Simulation summary

## triclinic lead(II) hexanoate (P1̄, no. 2)
r2SCAN+rVV10 results
nearest neighbours (H–C): 1.09 Å
nearest neighbours (C–O): 1.26 Å
nearest neighbours (Pb–O): 2.41 Å

## cubic InAuCuLa (F4̄3m, no. 216)
r2SCAN meta-GGA results
electrons per atom (filled shells, Au 5d): 9.5
band centre from the Fermi level (filled shells, Au 5d): -4.70 eV
electrons per atom (filled shells, In 5s): 1.3
band centre from the Fermi level (filled shells, In 5s): -5.51 eV
electrons per atom (filled shells, In 5p): 2.4
band centre from the Fermi level (filled shells, In 5p): -2.39 eV

## TlCaAsI6 (P312)
r2SCAN+rVV10 results
mean Bader basin volume (Tl): 32.9 Å³
mean Bader basin volume (Ca): 14.5 Å³
mean Bader basin volume (As): 18.5 Å³
mean Bader basin volume (I): 50.3 Å³

## monoclinic Tl₃BS₄ (C2, no. 5)
r2SCAN+rVV10 results
electron density of states mass: 1.1 m_e
effective density of conduction states at 300 K: 3.1e+19 per cm³
distance to the next conduction band: 0.57 eV
hole mass: 1.2 m_e
hole density of states mass: 3.1 m_e
effective density of valence states at 300 K: 1.4e+20 per cm³

## monoclinic Au₂CuTe₄ (C2/m, no. 12)
r2SCAN meta-GGA results
wavelength (dip in reflectance): 460 nm
reflectance (dip in reflectance): 52 %

## Cs2Sn2O3 (R-3m)
r2SCAN meta-GGA results
density: 4.98 g/cm³
energy above competing phases: 22 meV/atom
cohesive energy: 3.90 eV/atom
measured: Cs2Sn2O3 (orthorhombic, Pnma): density 4.84 g/cm³

## hexagonal ZnSrSi (P6₃/mmc, no. 194)
r2SCAN meta-GGA results
colour CIELAB (L*): 75
colour CIELAB (a*): -4
colour CIELAB (b*): 13
colour CIELAB (C*): 14

## Y(SeO3)F (P21/m)
HSE06 hybrid DFT results
electronic permittivity: 2.70
refractive index: 1.64
birefringence: 0.207
reflectance below the gap: 0.059
electronic polarisability: 8.69 Å³ per formula unit

## Sr3Al2WO9 (P-3m1), at 300 K
r2SCAN meta-GGA results
frequency below which heat is carried in 100 nm grains (50%): 132 cm-1
frequency below which heat is carried in 100 nm grains (90%): 371 cm-1

## monoclinic OsNiLi₄O₆ (C2, no. 5)
r2SCAN+U results
mean spins with what they induce (Ni): 2 μB
mean spins with what they induce (Os): 2 μB

## hexagonal Ga₂Rh₃Sr (P6/mmm, no. 191)
r2SCAN meta-GGA results
wavelength (dip in reflectance): 690 nm
reflectance (dip in reflectance): 57 %

## tetragonal CuNaPb₂S₂F₂ (P4̄m2, no. 115)
DFT (PBEsol) results
calculated band gap: 1.2 eV

## orthorhombic Pd₉Si₂ (Pnma, no. 62), 300 K
r2SCAN meta-GGA results
remark: metallic, and in good metals electrons carry most of the heat; the lattice part leaves out scattering by electrons, so may be too high
lattice thermal conductivity within one 100 nm grain (a): 1.4 W/(m K)
lattice thermal conductivity within one 100 nm grain (b): 1.3 W/(m K)
lattice thermal conductivity within one 100 nm grain (c): 1.1 W/(m K)

## monoclinic C₂H₂BrN₃Zn (P2₁/c, no. 14)
r2SCAN+rVV10 results
formation energy: -0.3 eV/atom

## tetragonal GaAg₂Sc₃ (P4/mmm, no. 123)
r2SCAN meta-GGA results
interband ε2 (0.5 eV): 68
interband ε2 (0.75 eV): 32
interband ε2 (1 eV): 22
interband ε2 (1.25 eV): 22
interband ε2 (1.5 eV): 19
interband ε2 (2 eV): 13

## orthorhombic Al₂Co₃B₂ (Cmmm, no. 65)
r2SCAN meta-GGA results
log moment slope with log volume: 1.41
hydrostatic bulk modulus: 205 GPa

## monoclinic zirconium dioxide, diffusion of interstitial W, charge state +2
RPA+ on r2SCAN's orbitals results
remark: this method missed its lab check
migration barrier (along [1 0 1]): 3.23 eV

## orthorhombic Ba₂TeSe₃ (Immm, no. 71), conduction electrons
r2SCAN + spin-orbit coupling results
remark: The undoped crystal's own electrons and holes change the coefficient by 10 μV/K or more up to 10²¹ per cm³ at 300 K, up to 10²¹ at 600 K and up to 10²¹ at 900 K, and the second set's often at heavier doping and lower temperature too. Those values, of which some even have their sign reversed, hang on the overlap, and on giving electrons and holes the same relaxation time. r2SCAN can close a real gap. HSE06 gives these bands no gap
Seebeck coefficient at 300 K (doping 1e+18 per cm³): 2 μV/K
Seebeck coefficient at 300 K (doping 1e+19 per cm³): 1 μV/K
Seebeck coefficient at 300 K (doping 1e+20 per cm³): -5 μV/K

## monoclinic MoVGe₄ (C2/m, no. 12)
r2SCAN meta-GGA results
volume: 15 Å³/atom

## NaMgGa4 (Immm)
r2SCAN meta-GGA results
magnetic moment: 0.0 μB/atom

## Zr2CuGe4 (Cmcm), electrons
r2SCAN + spin-orbit coupling results
remark: The undoped crystal's own electrons and holes change the coefficient by 10 μV/K or more up to 10²⁰ per cm³ at 300 K, up to 10²¹ at 600 K and up to 10²¹ at 900 K, and the second set's often at heavier doping and lower temperature too. Those values, of which some even have their sign reversed, hang on the overlap, and on giving electrons and holes the same relaxation time
Seebeck coefficient at 300 K (doping 1e+18 per cm³): 6 μV/K
Seebeck coefficient at 300 K (doping 1e+19 per cm³): 6 μV/K

## Cu2ZnGeTeS3 (Cm)
r2SCAN+rVV10 results
bulk modulus: 76 GPa

## trigonal Ti₂SiO₆ (P3̄1m, no. 162)
HSE06+BSE results
binding energy of the lowest direct exciton: 0.568 eV
energy of the lowest bright exciton: 3.305 eV
refractive index at 589 nm with excitons: 2.647

## cubic IrNi₄Zr (F4̄3m, no. 216)
r2SCAN meta-GGA results
magnetisation: 0.26 T
spin polarisation at Fermi level: -33 %

## trigonal Ga₃S₄ (P3̄m1, no. 164), spin-orbit: if heavy
isotropic Eliashberg theory in r2SCAN results
superconducting temperature by isotropic Eliashberg theory: 6.8 K

## LaGaOS2 (Pbcm), Mg on La's site
HSE06 hybrid DFT results
transition level above valence band (+1/-1): 0.89 eV
transition level below conduction band (+1/-1): 2.15 eV

## tetragonal CoLi₄H₆ (P4/mnc, no. 128)
r2SCAN meta-GGA results
remark: has imaginary modes
most imaginary phonon frequency: -526 cm-1
highest phonon frequency: 1577 cm-1

## Gd2RuOsP2O2 (P-4m2)
r2SCAN meta-GGA results
unscreened plasma energy of free electrons: 2.95 eV
least unscreened plasma energy over polarisations: 0.35 eV
lowest plasmon: 17.47 eV
sunlight absorbed by an opaque piece: 61 %
daylight through a 10 nm film: 31 %
width of hyperbolic range: 0.42 eV

## orthorhombic ZnMg₁₄CuO₁₆ (Pmmm, no. 47)
r2SCAN shifted to the HSE06 gap results
refractive index at long wavelengths: 1.76
electronic permittivity: 3.08
refractive index at 589 nm: 1.80
birefringence at long wavelengths: 0.157
birefringence at 589 nm: 0.241
Abbe number: 14

## tetragonal CuNi₉Ge₂ (P4/mmm, no. 123)
r2SCAN meta-GGA results
unscreened plasma energy of free electrons: 3.37 eV
least unscreened plasma energy over polarisations: 2.95 eV
lowest plasmon: 17.57 eV
plasmonic quality −ε1/ε2 at 633 nm: 0.49
sunlight absorbed by an opaque piece: 32 %
daylight through a 10 nm film: 20 %

## amorphous 12.1Na₂O–13.5K₂O–15.9BaO–4.3Al₂O₃–54.2P₂O₅ (mol%)
r2SCAN+rVV10 results
remark: a learned potential made the glass
mean Born charge (Al): 2.93 e
mean Born charge (Ba): 2.65 e
mean Born charge (K): 1.22 e
mean Born charge (Na): 1.13 e
mean Born charge (O): -1.50 e
mean Born charge (P): 3.33 e

## cubic AuCaSrAs (F4̄3m, no. 216), 300 K
r2SCAN+rVV10 results
cubic forces at classical thermal displacements percent of harmonic: 23
four phonon percent of heat carrying phonons scattering: 14
tunnelling percent of conductivity: 13